formula  space group  case  functional  result
Heusler HfPd₂Sn  Fm3̄m, cubic  -  optB86b-vdW  density of electronic states g(E) within roughly 0.2 eV on either side of the Fermi level 0.410 states/eV per atom; mean magnitude of the group velocity on the Fermi surface 5.248 10⁵ m/s; single-crystal elastic constant C11 156.3 GPa; single-crystal elastic constant C12 161.8 GPa; single-crystal elastic constant C44 68.47 GPa
NiB  I4₁/amd, tetragonal  -  hybrid DFT (HSE06)  density of electronic states g(E) within roughly 0.2 eV on either side of the Fermi level 0.415 states/eV per atom
LuY₂Cu  P4/mmm, tetragonal  at the lattice parameters of LaY₂Cu  DFT (PBEsol)  density of electronic states g(E) within roughly 0.2 eV on either side of the Fermi level 1.492 states/eV per atom; mean magnitude of the group velocity on the Fermi surface 2.406 10⁵ m/s; ħω_p (directional average) 3.392 eV; basal-plane Drude plasma energy ħω_p 3.873 eV; intraband plasma energy for polarisation parallel to the c axis 2.128 eV; orientation-averaged ρλ product 13.98 10⁻¹⁶ Ω m²
Ag4Al  Immm  -  DFT (PBEsol)  density of electronic states g(E) within roughly 0.2 eV on either side of the Fermi level 0.245 states/eV per atom
Pd₂Si₃  P6₃/mmc, hexagonal  uniaxially strained by +2.4% along [0001]  hybrid DFT (HSE06)  density of electronic states g(E) within roughly 0.2 eV on either side of the Fermi level 0.226 states/eV per atom
RuOCl2  Immm  at 2 GPa  r2SCAN+rVV10  density of electronic states g(E) within roughly 0.2 eV on either side of the Fermi level 0.239 states/eV per atom; mean magnitude of the group velocity on the Fermi surface 7.365 10⁵ m/s
CaMgAu₂  R3̄m, rhombohedral  (112̄0) surface, film thickness 9.3 Å  DFT (PBEsol)  density of electronic states g(E) within roughly 0.2 eV on either side of the Fermi level 0.432 states/eV per atom
VSe₂  R3m, rhombohedral  under 0.5 GPa  vdW-DF-cx  density of electronic states g(E) within roughly 0.2 eV on either side of the Fermi level 0.432 states/eV per atom; mean magnitude of the group velocity on the Fermi surface 1.972 10⁵ m/s; spin polarization near EF -56.61 %; largest atomic spin magnetic moment 0.976 Bohr magnetons
PdO₂F  C222₁, orthorhombic  -  hybrid DFT (HSE06)  density of electronic states g(E) within roughly 0.2 eV on either side of the Fermi level 0.331 states/eV per atom
W₂CuNi  P4/mmm, tetragonal  -  DFT (PBEsol)  density of electronic states g(E) within roughly 0.2 eV on either side of the Fermi level 0.992 states/eV per atom; mean magnitude of the group velocity on the Fermi surface 3.383 10⁵ m/s; arithmetic mean of the Voigt and Reuss shear moduli 80.00 GPa; E_VRH 218.0 GPa; single-crystal elastic constant C11 312.8 GPa; single-crystal elastic constant C12 263.8 GPa
CaPtAl  P4/nmm, tetragonal  -  DFT (PBEsol)  density of electronic states g(E) within roughly 0.2 eV on either side of the Fermi level 0.512 states/eV per atom; ħω_p (directional average) 5.244 eV; basal-plane Drude plasma energy ħω_p 6.090 eV; intraband plasma energy for polarisation parallel to the c axis 2.883 eV; orientation-averaged ρλ product 11.69 10⁻¹⁶ Ω m²; basal-plane ρλ 8.773 10⁻¹⁶ Ω m²
Ti₂Sn  Cmcm, orthorhombic  (001) surface, film thickness 11.1 Å  DFT (r2SCAN)  density of electronic states g(E) within roughly 0.2 eV on either side of the Fermi level 1.377 states/eV per atom